First-principles data

Ba2SrAl2As4 (C2/m) / DFT (r2SCAN) / cell volume V (18 atoms) 511.4 Å³
ordered InAs0.5Sb0.5 (R3m) / SevenNet-l3i5 (machine-learned potential) / cell volume V (hexagonal axes, 24 atoms) 794.2 Å³
SrMgBi2 (I4/mmm) / MACE-MPA-0 (machine-learned potential) / unit cell volume (Z = 4) 523.1 Å³ / volume per atom 32.70 Å³
ordered Si0.5Sn0.5 (Cm) / BEEF-vdW / volume of the unit cell (12 atoms) 334.6 Å³ / volume per atom 27.88 Å³